| Formula | Space group | Method | Remark | Result |
|---|---|---|---|---|
| tetragonal In₂NAs | P4̄m2, tetragonal | SevenNet-0 (machine-learned potential) | - | unit cell volume (Z = 1) 89.55 Å³; volume per atom 22.39 Å³ |
| Bi2O2Se | I4/mmm | DFT (PBEsol) | - | unit cell volume (10 atoms) 182.3 Å³ |
| rhombohedral AlInO₃ (aluminum indium oxide) | R3̄c, rhombohedral | DFT (r2SCAN) | - | unit cell volume (hexagonal axes, 30 atoms) 297.4 Å³ |
| rhombohedral CuPbF₆ (copper lead fluoride) | R3̄, rhombohedral | SevenNet-0 (machine-learned potential) | doubtful: it relaxed to a cell whose proportions differ from the given one's by over 8% | unit cell volume (hexagonal axes) 383.5 Å³; number of atoms in the cell 24; volume per atom 15.98 Å³ |